DFT results

LiVO5Te (P212121, #19) | r²SCAN | mean Bader basin volume (Li) 3.2 Å³ | mean Bader basin volume (V) 7.2 Å³ | mean Bader basin volume (Te) 17.2 Å³ | mean Bader basin volume (O) 14.9 Å³
Na4NpSe5 (I4/m) | r2SCAN+rVV10 | mean Bader basin volume (Na) 9.3 Å³ | mean Bader basin volume (Np) 19.2 Å³ | mean Bader basin volume (Se) 38.0 Å³